DFT results

Q: What does r²SCAN give for BaMgCu2 in P6_3/mmc?
A: The perceptual lightness L* is 83, the CIELAB a* is -3, the CIE b* is 15 and the CIELAB chroma is 16.

Task: estimate the r²SCAN+rVV10 with HSE06 band edges result for an Al(110)/MgTa2O6(101) Schottky contact (remark: this method failed a lab check: a barrier's change between two metals on one substrate).
Answer: n-type Schottky barrier height 0.35 eV and p-type Schottky barrier height 4.09 eV

Task: estimate the r²SCAN result for NaCuZrSe3 in Pnma.
Answer: elongation of the Wulff shape 1.17, equilibrium morphology flatness 1.63, Wulff area ratio A_{hkl}/A_total for the dominant form 32 %, surface energy weighted by Wulff facet area fractions 0.393 J/m², formation energy of a 5 nm nanoparticle -1.177 eV/atom and Wulff shape sphericity Ψ 0.89

Task: estimate the r²SCAN+rVV10 result for Tl3Ce2BiS6 in C2/m.
Answer: magnetic moment per atom 0.0 μB per atom

Task: estimate the r²SCAN with HSE06 band edges result for N on O's site in pre-perovskite PbTiO3 in I4/m (site 8h at 0.03 0.6 0, in the growth that favours it most).
Answer: defect formation energy ΔHD,q (q = +1, EF = EV) 2.75 eV, defect formation energy ΔHD,q (q = 0, EF = EV) 3.47 eV and defect formation energy ΔHD,q (q = -1, EF = EV) 4.42 eV

Task: estimate the a dielectric-dependent hybrid with spin–orbit coupling result for a BaTiO3/K0.5Ag0.5TaO3 heterostructure on BaTiO3(001) (remark: this method failed a lab check: barrier for electrons).
Answer: ΔEc (K0.5Ag0.5TaO3 relative to BaTiO3) 0.319 eV

Q: What does HSE06 give for CmF3 in P6_3/mmc?
A: The calculated min. direct gap is 7.53 eV and the calculated SOC-corrected band gap is 6.42 eV.

Task: estimate the r²SCAN with spin–orbit coupling result for mobile holes (h⁺) in tellurium dioxide in P-1.
Answer: (PF/τ)_max (300 K) 14 ×10¹⁰ W/(m K² s), (PF/τ)_max (600 K) 19 ×10¹⁰ W/(m K² s) and (PF/τ)_max (900 K) 19 ×10¹⁰ W/(m K² s)

Task: estimate the r²SCAN result for CaGa2P2 in P6_3/mmc.
Answer: calcium electric field gradient (Vzz) 0.27 ×10²¹ V/m², electric field gradient asymmetry η at the calcium nucleus 0.00, abs(CQ) for Ca 0.265 MHz, highest ν_NQR(Ca) 0.057 MHz, gallium electric field gradient (Vzz) -6.25 ×10²¹ V/m² and electric field gradient asymmetry η at the gallium nucleus 0.00

Task: estimate the HISS result for a neutral vacant Nb site (Va_Nb) in a sheet of InNbO3 (30-atom cell).
Answer: calculated max. energy gap near EF 2.342 eV, calculated E_gap (HOMO-LUMO) 2.342 eV and net μ_spin per cell 1 Bohr magnetons

Q: What does HSE06 give for C6H8FeN10O2S2 in C2/c?
A: The calculated band gap is 0.8 eV.

Q: What does r²SCAN+rVV10 give for C13H14CuN2O6 in P-1?
A: The energy above the convex hull is 247 meV per atom, the E_coh is 4.88 eV/atom and the ρ is 1.77 g/cm³.

Q: What does r²SCAN give for KZn4Sb3O12 in R3 (at 300 K)?
A: The phononic part of the thermal conductivity for heat flow along the crystallographic a axis is 5.1 W/m-K, the b-axis lattice thermal conductivity is 5.1 W/m-K and the lattice thermal conductivity along [001] is 5.8 W/m-K.

Task: estimate the r²SCAN result for yttrium zirconate in C2/m.
Answer: bulk-to-shear modulus ratio 4.57, longitudinal elastic wave velocity (vl) 5.60 km s⁻¹, transverse elastic wave velocity vt 2.30 km s⁻¹, average acoustic velocity 2.61 km s⁻¹, Debye characteristic temperature 306 K and minimum lattice thermal conductivity 0.88 W/m-K

Task: estimate the r²SCAN result for the (100) Rh3BSn surface in I4/mcm (8.6 Å film).
Answer: surface energy per unit area 1.7 J/m²

Task: estimate the HSE06 result for Y3TiO5(OH)3 in P2_1/m.
Answer: calculated min. direct gap 5.82 eV and calculated SOC-corrected band gap 5.79 eV

Q: What does r²SCAN give for Ti7Al6 in R-3m?
A: The rigidity modulus is 81.4 GPa, the E is 197 GPa, the Poisson ratio is 0.21, the ρ is 3.86 g/cm³, the B is 114 GPa and the universal anisotropy index A^U is 0.08.

Q: What does HSE06 give for LiCaYF6 in P3?
A: The calculated minimum direct band gap is 10.32 eV, the polycrystalline shear modulus in the Voigt-Reuss-Hill approximation is 39.44 GPa, the E_VRH is 101.7 GPa, the second-order elastic constant C11 is 113.2 GPa, the second-order elastic constant C12 is 53.57 GPa and the second-order elastic constant C13 is 60.68 GPa.

Task: estimate the r²SCAN+rVV10 result for Y5Bi3S in P63/mcm (remark: metallic, and in good metals electrons carry most of the heat).
Answer: bulk-to-shear modulus ratio 1.65, longitudinal elastic wave velocity (vl) 4.10 km s⁻¹, transverse elastic wave velocity vt 2.38 km s⁻¹, average acoustic velocity 2.64 km s⁻¹, Debye characteristic temperature 264 K and minimum lattice thermal conductivity 0.56 W/m-K

Task: estimate the r²SCAN+rVV10 with HSE06 band edges result for 1L-HfSeS/1L-WTeSe (remark: this method failed a lab check: barrier for holes).
Answer: ΔEv (WTeSe relative to HfSeS) 0.712 eV

Q: What does r²SCAN with HSE06 band edges give for Co on the Cu site (Co_Cu) in chalcopyrite copper gallium sulfide in I-42d?
A: The (0/+) level relative to the valence band maximum is 1.05 eV and the (0/+) level's depth below the conduction band minimum is 1.10 eV.

Q: What does r²SCAN with spin–orbit coupling give for mobile holes (h⁺) in NaCa2IO6 in P2_1/c (remark: The holes are so heavy that they may hop rather than move in bands, which the calculation assumes)?
A: The thermopower at 900 K for a doping level of 1e+18 cm⁻³ is 871 μV K⁻¹, the thermopower at 900 K for a doping level of 1e+19 cm⁻³ is 672 μV K⁻¹, the thermopower at 900 K for a doping level of 1e+20 cm⁻³ is 474 μV K⁻¹ and the thermopower at 900 K for a doping level of 1e+21 cm⁻³ is 274 μV K⁻¹.

Q: What does rSCAN give for neutral antisite Se on the Pt sublattice (Se_Pt) (next to 3 S and 3 Se) in TiPt2S3Se3 in Cm (27-atom cell, from the pure elements) (remark: doubtful: it includes the strain energy of another functional's geometry)?
A: The ΔEf is 2.1 eV.

Q: What does r²SCAN+rVV10 shifted to the HSE06 gap give for Ti3Sn5S12 in Pm?
A: The RI at 589 nm (13° from the c axis) is 4.05, the refractive index at 589 nm for light polarized along b is 4.02 and the refractive index at 589 nm in a direction 14° from the a axis is 4.22.